{"compound": "rhombohedral lanthanum iron oxide", "system": "element: Fe", "method": "DFT-r2SCAN", "range of the isomer shifts of ⁵⁷Fe's sites [mm/s]": 0.00, "quadrupole splitting of ⁵⁷Fe [mm/s]": 0.19}